First-principles data

compound, symmetry, theory, harmonic heat capacity at 298 K by r2SCAN [J/(mol K)]
RaPb2F6, Immm, "r2SCAN, harmonic, at constant volume", 212.4
cesium iridium silicide CsIr2Si2, "I4/mmm, tetragonal", "r2SCAN, harmonic, at constant volume", 112.5